First-principles data

At the HSE06 level, MgZrCd (P4/nmm) shows a unit cell volume of 131.2 Å³, a number of atoms in the cell of 6 and a volume per atom of 21.87 Å³.

According to PBEsol, HfWO5 (C2/m) has a unit cell volume of 392.8 Å³ and a number of formula units Z of 4.

According to PBEsol, B2 TaRu (Pm-3m) has a unit cell volume of 30.98 Å³ and a number of atoms in the cell of 2.

At the BEEF-vdW level, CsKPdCl4 (Pmmm, #47) shows a unit cell volume of 249.5 Å³ and a number of formula units Z of 1.